DFT results

DFT-r2SCAN predicts that Ni5Si (C2/m) has a ΔE_hull of 38 meV/atom, a cohesive energy of 4.91 eV/atom, a density of states at the Fermi level of 0.86 per eV per atom, a Sommerfeld parameter γ from the bare DOS at E_F of 12.18 mJ/(mol K²) and a density of 8.52 g cm⁻³. DFT-r2SCAN predicts that YbCu4Ga8 (I4/mmm) has a ΔE_hull of 40 meV/atom, a cohesive energy of 3.31 eV/atom, a density of states at the Fermi level of 0.28 per eV per atom, a Sommerfeld parameter γ from the bare DOS at E_F of 8.6 mJ/(mol K²), a density of 8.30 g cm⁻³ and a formation energy E_f calculated with spin–orbit coupling (SOC) of -0.214 eV/atom. DFT-r2SCAN predicts that Ce2GeTaN5 (Cmc2_1, orthorhombic) has a ΔE_hull of 55 meV/atom, a cohesive energy of 6.10 eV/atom, a density of states at the Fermi level of 0.37 per eV per atom, a Sommerfeld parameter γ from the bare DOS at E_F of 7.83 mJ/(mol K²) and a density of 8.62 g cm⁻³. DFT-r2SCAN predicts that ordered Ba0.25Ca0.75Mg (P4/mmm, tetragonal) has a ΔE_hull of 49 meV/atom, a cohesive energy of 1.94 eV/atom, a density of states at the Fermi level of 0.86 per eV per atom, a Sommerfeld parameter γ from the bare DOS at E_F of 4.04 mJ/(mol K²) and a density of 2.17 g cm⁻³. DFT-r2SCAN gives GdPt2Ge2 (P4/nmm, tetragonal) a ΔE_hull of 15 meV/atom, a cohesive energy of 5.56 eV/atom, a density of states at the Fermi level of 0.48 per eV per atom, a Sommerfeld parameter γ from the bare DOS at E_F of 5.65 mJ/(mol K²), a density of 12.37 g cm⁻³ and a formation energy E_f calculated with spin–orbit coupling (SOC) of -0.918 eV/atom. DFT-r2SCAN predicts that Ta2FePt6 (C2/m, monoclinic) has a ΔE_hull of 97 meV/atom, a cohesive energy of 6.67 eV/atom, a density of states at the Fermi level of 0.42 per eV per atom, a Sommerfeld parameter γ from the bare DOS at E_F of 9.00 mJ/(mol K²), a density of 19.06 g cm⁻³ and a formation energy E_f calculated with spin–orbit coupling (SOC) of -0.577 eV/atom. DFT-r2SCAN predicts that LaMn6Ge6 (Amm2) has a ΔE_hull of 102 meV/atom, a cohesive energy of 3.83 eV/atom, a density of states at the Fermi level of 0.35 per eV per atom, a Sommerfeld parameter γ from the bare DOS at E_F of 10.8 mJ/(mol K²) and a density of 6.95 g cm⁻³. DFT-r2SCAN gives Y2RhPtAl4 (Amm2, orthorhombic) a ΔE_hull of 25 meV/atom, a cohesive energy of 5.19 eV/atom, a density of states at the Fermi level of 0.56 per eV per atom, a Sommerfeld parameter γ from the bare DOS at E_F of 10.64 mJ/(mol K²), a density of 6.37 g cm⁻³ and a formation energy E_f calculated with spin–orbit coupling (SOC) of -0.976 eV/atom. DFT-r2SCAN gives Sr5MgZn4 (P4/mmm) a ΔE_hull of 39 meV/atom, a cohesive energy of 1.80 eV/atom, a density of states at the Fermi level of 0.70 per eV per atom, a Sommerfeld parameter γ from the bare DOS at E_F of 16.5 mJ/(mol K²) and a density of 3.92 g cm⁻³. DFT-r2SCAN gives Ag2Mn2InS6 (C2/m, monoclinic) a ΔE_hull of 54 meV/atom, a cohesive energy of 3.54 eV/atom, a density of states at the Fermi level of 0.29 per eV per atom, a Sommerfeld parameter γ from the bare DOS at E_F of 7.5 mJ/(mol K²) and a density of 4.95 g cm⁻³. DFT-r2SCAN gives Sc4PdCu2Zn (R-3m, rhombohedral) a ΔE_hull of 2 meV/atom, a cohesive energy of 4.15 eV/atom, a density of states at the Fermi level of 0.57 per eV per atom, a Sommerfeld parameter γ from the bare DOS at E_F of 10.72 mJ/(mol K²) and a density of 5.65 g cm⁻³. DFT-r2SCAN predicts that In2GaSn (P4/mmm, tetragonal) has a ΔE_hull of 120 meV/atom, a cohesive energy of 2.60 eV/atom, a density of states at the Fermi level of 0.45 per eV per atom, a Sommerfeld parameter γ from the bare DOS at E_F of 4.24 mJ/(mol K²), a density of 7.03 g cm⁻³ and a formation energy E_f calculated with spin–orbit coupling (SOC) of 0.121 eV/atom.